Computed values

| compound | space group | theory | remark | result |
|---|---|---|---|---|
| Se1 Te5 | C2 | DFT-LDA | - | volume of the conventional unit cell (12 atoms) 358.8 Å³; volume per atom 29.90 Å³ |
| Cu1 Ni1 Y1 Zn1 | R3m | CHGNet 0.3.0 (machine-learned potential) | - | volume of the conventional unit cell (hexagonal axes) 205.7 Å³; number of formula units Z 3 |
| Ge1 La1 Pd3 | I4mm | r²SCAN | - | volume of the conventional unit cell 192.6 Å³; number of atoms in the cell 10 |
| wurtzite-derived orthorhombic zinc tin nitride | Pna2$_{1}$ | DFT-LDA | - | volume of the conventional unit cell (16 atoms) 210.9 Å³ |
| Mo3 Nb1 | P4/mmm | GGA-PBEsol | - | volume of the conventional unit cell (4 atoms) 63.18 Å³; volume per atom 15.79 Å³ |
| Pt1 S4 Sn1 | P2/m | optB88-vdW | - | volume of the conventional unit cell (6 atoms) 125.9 Å³ |
| Au1 In1 Zr1 | F$\bar{4}$3m | r²SCAN | - | volume of the conventional unit cell (12 atoms) 270.5 Å³; volume per atom 22.54 Å³ |
| Nb2 O13 Se2 Te1 | C2 | HSE06+D3 | - | volume of the conventional unit cell 2032 Å³; number of atoms in the cell 144 |
| N3 Y1 Zr2 | I4/mmm | GGA-PBEsol | - | volume of the conventional unit cell 150.1 Å³; number of atoms in the cell 12 |
| Ir2 Nb1 Zn1 | I4/mmm | r²SCAN | - | volume of the conventional unit cell (8 atoms) 118.8 Å³ |
| Au1 Cs1 F2 | R$\bar{3}$m | DFT-LDA | doubtful: it relaxed to a cell whose proportions differ from the given one's by over 8% | volume of the conventional unit cell (hexagonal axes) 213.9 Å³; number of atoms in the cell 12 |
| Bi1 Ga1 Hf2 Pd2 | P$\bar{4}$m2 | BLYP | - | volume of the conventional unit cell (Z = 1) 133.5 Å³ |